We ran r²SCAN on Sr$_2$Zn$_2$In$_2$Cd$_3$Ga (C2) and found that its cell volume V is 489.0 Å³ and its number of atoms in the cell is 20.
We ran GGA-PBE on Cr$_2$AlO$_4$ (I4$_1$/amd) and found that its conventional cell volume is 286.0 Å³, its number of formula units Z is 4 and its volume per atom is 10.21 Å³.
When In$_5$Sn$_3$ (P4/mmm) is calculated with GGA-PBEsol, the cell volume is 207.1 Å³ and the number of formula units Z is 1.
When TlSb (F$\bar{4}$3m) is calculated with r²SCAN+rVV10, the conventional cell volume is 294.2 Å³, the number of formula units Z is 4 and the volume per atom is 36.77 Å³.
We ran r²SCAN on K$_2$HgSn (Cmcm) and found that its cell volume is 601.9 Å³ and its number of atoms in the cell is 16.
We ran HSE on SnSb$_2$O$_6$ (C2/c) and found that its cell volume V (36 atoms) is 459.2 Å³.
We ran BEEF-vdW on HfO$_2$ (P4$_2$/nmc) and found that its cell volume V is 68.18 Å³ and its number of atoms in the cell is 6.
When In$_2$Ti$_3$S$_6$ (P$\bar{1}$) is calculated with r²SCAN, the cell volume (11 atoms) is 250.7 Å³.
We ran SOGGA on ZrTiSi$_2$Te$_2$ (P4mm) and found that its cell volume is 114.5 Å³ and its number of atoms in the cell is 6.
When ZrVO4 (Pmc21) is calculated with PET-OMat-S (machine-learned potential), the unit cell volume (Z = 2) is 226.1 Å³.
When C22H13IO2 (P-1) is calculated with r²SCAN+rVV10, the volume of the conventional unit cell (76 atoms) is 820.0 Å³.
When BiSc$_7$Se$_{12}$ (C2/m) is calculated with r²SCAN, the unit-cell volume is 1015 Å³ and the number of atoms in the cell is 40.